Simulation summary

Q: What does r²SCAN give for VMoCr2 (P4/mmm)?
A: The ⟨q_Bader⟩(V) is 0.61 e, the ⟨q_Bader⟩(Mo) is -0.44 e and the ⟨q_Bader⟩(Cr) is -0.09 e.